DFT results

## melt-quenched amorphous La–Hf–Al–O (14.7 at.% La, 12 at.% Hf, 10.9 at.% Al and 62.4 at.% O)
r2SCAN+rVV10 results
remark: a learned potential made the glass
phonon contribution to the entropy at room temperature: 2.51 k_B per atom
ZPVE: 66.8 meV per atom